Crystal; Symmetry; Theory; Result
Ho₂Be₂SiO₇; P4̄2₁m, No. 113; r2SCAN; "C_V,m at 50 K 24 J/(mol K); C_V,m at 100 K 67 J/(mol K); C_V,m at 200 K 143 J/(mol K); C_V,m at 298 K 194 J/(mol K); C_V,m at 600 K 262 J/(mol K); C_V,m at 1000 K 284 J/(mol K)"
zinc beryllium selenide Zn₃BeSe₄; P4̄3m, No. 215; r2SCAN; "vibrational entropy S_vib at T = 50 K 28.8 J/(mol K); vibrational entropy S_vib at T = 100 K 88.8 J/(mol K); vibrational entropy S_vib at T = 200 K 188.8 J/(mol K); vibrational entropy S_vib at T = 298 K 258.4 J/(mol K); vibrational entropy S_vib at T = 600 K 392.0 J/(mol K); vibrational entropy S_vib at T = 1000 K 492.0 J/(mol K)"
Cd₅Te₄S; R3m, No. 160; r2SCAN+rVV10; "vibrational entropy S_vib at T = 50 K 105 J/(mol K); vibrational entropy S_vib at T = 100 K 217 J/(mol K); vibrational entropy S_vib at T = 200 K 367 J/(mol K); vibrational entropy S_vib at T = 298 K 462 J/(mol K); vibrational entropy S_vib at T = 600 K 633 J/(mol K); vibrational entropy S_vib at T = 1000 K 760 J/(mol K)"
intermetallic Ti₆PtZn; Pm3̄, No. 200; r2SCAN; "energy above the hull (EAH) 14 meV atom⁻¹; atomisation energy per atom 4.81 eV/atom; density of states at the Fermi level 1.04 per eV per atom; unrenormalized Sommerfeld coefficient γ_0 19.60 mJ/(mol K²); ρ_calc 7.11 g cm⁻³; ΔE_f with SOC -0.404 eV/atom"